crystal; symmetry; theory; result
orthorhombic PdAu4; Immm; SevenNet-l3i5 (machine-learned potential); "unit cell volume 175.1 Å³; number of atoms in the cell 10; volume per atom 17.51 Å³"
monoclinic NaCuIn2Se4; C2; PBEsol; unit cell volume (Z = 2) 430.5 Å³
YNiAl; P-62m; r2SCAN; "unit cell volume 162.5 Å³; number of atoms in the cell 9"
cubic krypton; Fm-3m; r2SCAN+D3(BJ)-ATM+SOC; unit cell volume (4 atoms) 186.5 Å³
NbV2P; P42/n; r2SCAN; "unit cell volume (Z = 8) 448.3 Å³; volume per atom 14.01 Å³"
rhombohedral CoPt3Al4; R3; HSE06; "unit cell volume (hexagonal axes) 332.6 Å³; number of formula units Z 3; volume per atom 13.86 Å³"
monoclinic Ag2HfTe3; C2/m; r2SCAN+rVV10; unit cell volume (24 atoms) 660.2 Å³
monoclinic AgZn3ScSe5; Pm; r2SCAN+rVV10; "unit cell volume 459.8 Å³; number of atoms in the cell 20; volume per atom 22.99 Å³"
orthorhombic FeNiPtCu; Pmmm; r2SCAN; "unit cell volume 50.08 Å³; number of formula units Z 1"
In3Ga3AlSb7; R3m; PET-MAD-S 1.6 (machine-learned potential); unit cell volume (hexagonal axes, Z = 3) 1327 Å³
monoclinic TaVO5; Pm; PBEsol; "unit cell volume 86.24 Å³; number of atoms in the cell 7"
cubic Y3AlN; Pm-3m; HISS; "unit cell volume 107.7 Å³; number of formula units Z 1; volume per atom 21.53 Å³"
C15 PrPt2; -; B3LYP; "unit cell volume 494.4 Å³; number of formula units Z 8; volume per atom 20.60 Å³"
rhombohedral Rb2KAu3Sb2; R-3m; MACE-MPA-0 (machine-learned potential); "unit cell volume (hexagonal axes, 24 atoms) 822.6 Å³; volume per atom 34.28 Å³"
orthorhombic NaGd2CuS4; Cmcm; r2SCAN; "unit cell volume 710.1 Å³; number of formula units Z 4; volume per atom 22.19 Å³"
monoclinic Y2ZnGeO6; P21/c; r2SCAN; unit cell volume (20 atoms) 221.6 Å³